r²SCAN predicts that Ag2Cr2RhS6 (space group No. 12) (at 300 K) has a cubic forces at classical thermal displacements percent of harmonic of 18, a four phonon percent of heat carrying phonons scattering of 16 and a tunnelling percent of conductivity of 3.
r²SCAN gives Mg2SSe (space group No. 115) (at 300 K) a cubic forces at classical thermal displacements percent of harmonic of 21, a four phonon percent of heat carrying phonons scattering of 10 and a tunnelling percent of conductivity of 0.00.